Crystal  Symmetry  Theory  Result
Sr6ScAlB6O18  R-3  r²SCAN shifted to the HSE06 gap  refractive index in the long-wavelength limit 1.71; electronic contribution to the dielectric constant 2.92; refractive index at 589 nm 1.72; birefringence Δn at long wavelengths 0.010; 589 nm birefringence 0.010; νd 69
Gd3LaS6  P21/m  r2SCAN  calculated bandgap 1.43 eV